Simulation summary

According to r²SCAN, Sc2TaMn5B2 in #127 has a V/N of 13.0 Å^3/atom.

According to SevenNet-l3i5 (machine-learned potential), a chromium-for-iron substitution (Cr_{Fe}) in BaLa2FeS5 in #140 (site fraction 1/4) has a substitution energy E_sub of -0.10 eV.

At the r²SCAN level, Ga3AlSbAs3(001) surface in #25 shows a surface energy γ of 0.89 J/m^2.

At the B3PW91 level, MgZn4Se5 in #82 shows a theoretical lowest direct band-gap energy E_dir of 2.904 eV.

According to r2SCAN+U, Mn2(PO4)3 in #148 has a first-neighbor distance r(P–O) of 1.52 Å and a first-neighbor distance r(Mn–O) of 1.87 Å.

According to GGA-PBEsol, Sc4Pt2Ag(0001) surface in #166 (22.2-Å-thick slab) has a DOS within ~0.2 eV of E_F of 0.811 states/eV per atom.

According to r²SCAN, Ti2MoAl in #225 has a formation energy from the elements of -0.36 eV atom⁻¹.

According to r²SCAN, HfRh4Zn3 in R-3m has an average atomic basin volume of hafnium from Bader analysis of 11.7 Å3, an average atomic basin volume of rhodium from Bader analysis of 17.2 Å3 and an average atomic basin volume of zinc from Bader analysis of 11.1 Å3.

According to PET-MAD-S 1.6 (machine-learned potential), Pb2Sn2HgTe5 in #8 has a VRH shear modulus G of 16.02 GPa, a VRH-averaged elastic modulus E of 40.64 GPa, a Poisson's ratio (Hill) of 0.269, an isotropic aggregate V_P of 2.640 km s⁻¹, a polycrystalline shear wave velocity of 1.485 km s⁻¹ and a θ_D from elastic constants of 151.7 K.

According to r²SCAN, NbRh in #51 has a reflectance at a wavelength of 450 nm of 60 %, a reflectance at a wavelength of 550 nm of 61 %, a reflectance at a wavelength of 633 nm of 62 % and a reflectance at a wavelength of 650 nm of 62 %.

At the r²SCAN level, HfTi2Ga in #123 shows an absolute local spin moment on Ti including SOC of 0.66 μB.

According to MS-B86bl, CaIrSn in #129 has a DOS within ~0.2 eV of E_F of 0.502 states/eV per atom.